Computed values

formula & space group & theory & remark & twist rate of the spin spiral [° per nm] & spin-spiral period length 2π/q [Å] & angular deviation δθ from collinearity for the nearest twisted spin pair in the magnetic spiral [degrees] \\
\hline
LuMnO₃ & Pnma & r2SCAN & with a gain too small to trust & 129 & 28 & 37 \\